Calculated properties

NbMoAl6 (P4/mmm) by r²SCAN → volume-normalised absorption cross-section of a small spherical particle in water over 400–700 nm 6.4 μm²/μm³, volume-normalised absorption cross-section of a small spherical particle in water over 700–1350 nm 2.5 μm²/μm³
LaCuAgSi2 (I-4m2, tetragonal) by r²SCAN → volume-normalised absorption cross-section of a small spherical particle in water over 400–700 nm 14 μm²/μm³, volume-normalised absorption cross-section of a small spherical particle in water over 700–1350 nm 7.2 μm²/μm³
SrMgIrZn2 (P4/mmm, tetragonal) by r²SCAN → volume-normalised absorption cross-section of a small spherical particle in water over 400–700 nm 16 μm²/μm³, volume-normalised absorption cross-section of a small spherical particle in water over 700–1350 nm 17 μm²/μm³
Pd15Bi4Sb (P4/mmm, tetragonal) by r²SCAN → volume-normalised absorption cross-section of a small spherical particle in water over 400–700 nm 13 μm²/μm³, volume-normalised absorption cross-section of a small spherical particle in water over 700–1350 nm 4.1 μm²/μm³
NbNi5Cu2 (I4/mmm, tetragonal) by r²SCAN → volume-normalised absorption cross-section of a small spherical particle in water over 400–700 nm 11 μm²/μm³, volume-normalised absorption cross-section of a small spherical particle in water over 700–1350 nm 2.9 μm²/μm³
BaRh4As2 (P42/mnm, tetragonal) by r²SCAN → volume-normalised absorption cross-section of a small spherical particle in water over 400–700 nm 18 μm²/μm³, volume-normalised absorption cross-section of a small spherical particle in water over 700–1350 nm 3.7 μm²/μm³
Nb2NiS5 (Cmcm, orthorhombic) by r2SCAN+rVV10 → volume-normalised absorption cross-section of a small spherical particle in water over 400–700 nm 14 μm²/μm³, volume-normalised absorption cross-section of a small spherical particle in water over 700–1350 nm 3.5 μm²/μm³
Ca3AgAl3Si2 (P-62m, hexagonal) by r²SCAN → volume-normalised absorption cross-section of a small spherical particle in water over 400–700 nm 13 μm²/μm³, volume-normalised absorption cross-section of a small spherical particle in water over 700–1350 nm 3.5 μm²/μm³
La4CuIn (C2/c) by r²SCAN → volume-normalised absorption cross-section of a small spherical particle in water over 400–700 nm 20 μm²/μm³, volume-normalised absorption cross-section of a small spherical particle in water over 700–1350 nm 4.1 μm²/μm³
Mg3Rh2Zn (Cmmm, orthorhombic) by r²SCAN → volume-normalised absorption cross-section of a small spherical particle in water over 400–700 nm 24 μm²/μm³, volume-normalised absorption cross-section of a small spherical particle in water over 700–1350 nm 4.5 μm²/μm³
Ba3Zn8In3 (Immm, orthorhombic) by r²SCAN → volume-normalised absorption cross-section of a small spherical particle in water over 400–700 nm 16 μm²/μm³, volume-normalised absorption cross-section of a small spherical particle in water over 700–1350 nm 3.8 μm²/μm³
KHPo (Pm) by r2SCAN+rVV10 → volume-normalised absorption cross-section of a small spherical particle in water over 400–700 nm 27 μm²/μm³, volume-normalised absorption cross-section of a small spherical particle in water over 700–1350 nm 1.0 μm²/μm³
Hf6CoAl2 (P-62m, hexagonal) by r²SCAN → volume-normalised absorption cross-section of a small spherical particle in water over 400–700 nm 14 μm²/μm³, volume-normalised absorption cross-section of a small spherical particle in water over 700–1350 nm 5.8 μm²/μm³
La6SnP2Se3 (C2/m, monoclinic) by r2SCAN+rVV10 → volume-normalised absorption cross-section of a small spherical particle in water over 400–700 nm 13 μm²/μm³, volume-normalised absorption cross-section of a small spherical particle in water over 700–1350 nm 13 μm²/μm³
LaSnGe2 (P4/mmm, tetragonal) by r²SCAN → volume-normalised absorption cross-section of a small spherical particle in water over 400–700 nm 13 μm²/μm³, volume-normalised absorption cross-section of a small spherical particle in water over 700–1350 nm 2.8 μm²/μm³
La4Ag3Si (P4/mmm, tetragonal) by r²SCAN → volume-normalised absorption cross-section of a small spherical particle in water over 400–700 nm 21 μm²/μm³, volume-normalised absorption cross-section of a small spherical particle in water over 700–1350 nm 7.0 μm²/μm³
MgIn2Sn6 (C2/m) by r²SCAN → volume-normalised absorption cross-section of a small spherical particle in water over 400–700 nm 7.5 μm²/μm³, volume-normalised absorption cross-section of a small spherical particle in water over 700–1350 nm 3.6 μm²/μm³
Nb3Zn (Pm-3m, cubic) by r²SCAN → volume-normalised absorption cross-section of a small spherical particle in water over 400–700 nm 9.6 μm²/μm³, volume-normalised absorption cross-section of a small spherical particle in water over 700–1350 nm 4.9 μm²/μm³
Pd4Ag3Sb (I4/mmm, tetragonal) by r²SCAN → volume-normalised absorption cross-section of a small spherical particle in water over 400–700 nm 21 μm²/μm³, volume-normalised absorption cross-section of a small spherical particle in water over 700–1350 nm 5.5 μm²/μm³
Sc4RuRh3 (I4/mmm, tetragonal) by r²SCAN → volume-normalised absorption cross-section of a small spherical particle in water over 400–700 nm 21 μm²/μm³, volume-normalised absorption cross-section of a small spherical particle in water over 700–1350 nm 5.2 μm²/μm³
filled skutterudite PrFe4P12 by r²SCAN → volume-normalised absorption cross-section of a small spherical particle in water over 400–700 nm 5.0 μm²/μm³, volume-normalised absorption cross-section of a small spherical particle in water over 700–1350 nm 0.85 μm²/μm³
ZrGeAs (P4/nmm, tetragonal) by r²SCAN → volume-normalised absorption cross-section of a small spherical particle in water over 400–700 nm 10 μm²/μm³, volume-normalised absorption cross-section of a small spherical particle in water over 700–1350 nm 6.6 μm²/μm³
Zr2RhCu (P21/m, monoclinic) by r²SCAN → volume-normalised absorption cross-section of a small spherical particle in water over 400–700 nm 15 μm²/μm³, volume-normalised absorption cross-section of a small spherical particle in water over 700–1350 nm 4.8 μm²/μm³
Ti5As3N (P63/mcm, hexagonal) by r²SCAN → volume-normalised absorption cross-section of a small spherical particle in water over 400–700 nm 15 μm²/μm³, volume-normalised absorption cross-section of a small spherical particle in water over 700–1350 nm 4.5 μm²/μm³